According to r2SCAN meta-GGA, Mo4Cr (I4/m) has a unit-cell volume of 148.5 Å³ and a number of formula units Z of 2. At the GGA-PBEsol level, PbSnSeTe (R3m) shows a volume of the unit cell (hexagonal axes) of 354.3 Å³ and a number of formula units Z of 3. According to rVV10, C24H15F6O8PS8 (P-1) has a volume of the unit cell of 693.4 Å³ and a number of atoms in the cell of 62. According to r2SCAN meta-GGA, K2Cu(SeO4)2·6H2O (P2_1/c) has a volume of the unit cell (Z = 2) of 687.0 Å³. At the r2SCAN meta-GGA level, Pd5Au2Ga (I4/mmm) shows a unit cell volume of 246.4 Å³ and a number of atoms in the cell of 16. According to GGA-PBEsol, Ga2SeSTe (Cc) has a unit cell volume of 533.0 Å³ and a number of formula units Z of 4. At the r2SCANh level, Ba3In2O5Cl2 (I4/mmm) shows a unit cell volume (Z = 2) of 451.7 Å³ and a volume per atom of 18.82 Å³. According to r2SCAN meta-GGA, Rb2Mo(IO3)6 (R-3) has a cell volume (hexagonal axes, Z = 3) of 1319 Å³ and a volume per atom of 16.29 Å³. According to r2SCAN meta-GGA, Cu2ZnAl2Te5 (C2) has a unit cell volume (20 atoms) of 553.2 Å³. At the GGA-PBE level, Al8P7Sb (Cm) shows a unit cell volume (32 atoms) of 699.8 Å³ and a volume per atom of 21.87 Å³. At the r2SCAN+rVV10 level, Bi6Mg3Te2Br8 (P-1) shows a cell volume V of 600.6 Å³ and a number of formula units Z of 1. According to r2SCAN+D3(BJ), selenium dioxide (P4_2/mnm) has a unit cell volume of 70.16 Å³ and a number of formula units Z of 2.